With HSE06 hybrid DFT, we obtain for gruzdevite (Cu$_6$Hg$_3$Sb$_4$S$_{12}$) a computed band gap of 1.11 eV.

Calculations on trisodium niobate (Na$_3$NbO$_4$) (space group C2/m) with HSE06 hybrid DFT yield a computed band gap of 5.64 eV.

Calculations on Sr$_2$Zn$_4$GaSnGe$_2$ (space group Amm2) with OFR2 yield a computed band gap of 0.00 eV.

Calculations on Ba$_8$Bi$_5$Se (space group I$\bar{4}$) with r2SCAN+rVV10 yield a computed band gap of 0.00 eV.

With HSE06 hybrid DFT, we obtain for CsBe$_2$NpCl$_8$ (space group R$\bar{3}$) a computed band gap of 3.88 eV.

With HSE06 hybrid DFT, we obtain for scandium sesquiselenide (Sc$_2$Se$_3$) (space group R$\bar{3}$) a computed band gap of 1.84 eV. When Sc2Se3 (Fddd) is measured, the band gap is 2.13 eV.

With r2SCAN meta-GGA, we obtain for NbW$_2$Mo(010) (space group Immm) (6.7 Å slab) a computed band gap of 0.00 eV.

Calculations on L21 NbFe$_2$Al ((110) in-plane biaxial strain of -2%) with DFT (PBEsol) yield a computed band gap of 0.00 eV.